{"compound": "PbTm2S4", "space_group": "Pnma, orthorhombic", "method": "DFT (r2SCAN)", "m_e* (DOS) [m0]": 4.2, "conduction-band effective DOS at 300 K [per cm³]": 2.1e+20, "energy offset of the second conduction band from the first [eV]": 0.00, "effective mass of a hole (m*_h) [m0]": 1.5, "density of states effective mass of holes [m0]": 2.9, "effective density of states in the valence band at 300 K [per cm³]": 1.2e+20}
{"compound": "K2CaTiO4", "space_group": "Pmn21, orthorhombic", "method": "DFT (r2SCAN)", "m_e* (DOS) [m0]": 0.68, "conduction-band effective DOS at 300 K [per cm³]": 1.4e+19, "energy offset of the second conduction band from the first [eV]": 1.14, "effective mass of a hole (m*_h) [m0]": 14, "density of states effective mass of holes [m0]": 16, "effective density of states in the valence band at 300 K [per cm³]": 1.5e+21}
{"compound": "Rb3Ru2O6", "space_group": "R3", "method": "DFT (r2SCAN)", "m_e* (DOS) [m0]": 24, "conduction-band effective DOS at 300 K [per cm³]": 2.9e+21, "energy separation to the next conduction band of the same spin [eV]": 0.00, "effective mass of a hole (m*_h) [m0]": 17, "density of states effective mass of holes [m0]": 15, "effective density of states in the valence band at 300 K [per cm³]": 1.4e+21}
{"compound": "Na2EuMgSb2", "space_group": "Pmc21, orthorhombic", "method": "r2SCAN+rVV10", "m_e* (DOS) [m0]": 0.60, "conduction-band effective DOS at 300 K [per cm³]": 1.2e+19, "energy separation to the next conduction band of the same spin [eV]": 0.28, "energy separation to the opposite-spin conduction band minimum [eV]": 0.20, "effective mass of a hole (m*_h) [m0]": 3.3, "density of states effective mass of holes [m0]": 2.5}
{"compound": "Ca2Ag3AsO6", "space_group": "C2/m, monoclinic", "method": "DFT (r2SCAN)", "m_e* (DOS) [m0]": 0.53, "conduction-band effective DOS at 300 K [per cm³]": 9.7e+18, "energy offset of the second conduction band from the first [eV]": 2.95, "effective mass of a hole (m*_h) [m0]": 1.7, "density of states effective mass of holes [m0]": 2.1, "effective density of states in the valence band at 300 K [per cm³]": 7.9e+19}
{"compound": "RbSrTiF6", "space_group": "Imma, orthorhombic", "method": "r2SCAN+U", "m_e* (DOS) [m0]": 12, "conduction-band effective DOS at 300 K [per cm³]": 1e+21, "energy separation to the next conduction band of the same spin [eV]": 0.10, "energy separation to the opposite-spin conduction band minimum [eV]": 0.61, "density of states effective mass of holes [m0]": 20, "effective density of states in the valence band at 300 K [per cm³]": 2.3e+21}
{"compound": "Cs4HfSe4", "space_group": "I-42m", "method": "r2SCAN+rVV10", "m_e* (DOS) [m0]": 0.91, "conduction-band effective DOS at 300 K [per cm³]": 2.2e+19, "energy offset of the second conduction band from the first [eV]": 0.30, "effective mass of a hole (m*_h) [m0]": 3.1, "density of states effective mass of holes [m0]": 4.8, "effective density of states in the valence band at 300 K [per cm³]": 2.7e+20}
{"compound": "FrCuAu2S2", "space_group": "C2/m", "method": "r2SCAN+rVV10", "m_e* (DOS) [m0]": 0.41, "conduction-band effective DOS at 300 K [per cm³]": 6.7e+18, "energy offset of the second conduction band from the first [eV]": 1.18, "effective mass of a hole (m*_h) [m0]": 0.59, "density of states effective mass of holes [m0]": 0.65, "effective density of states in the valence band at 300 K [per cm³]": 1.3e+19}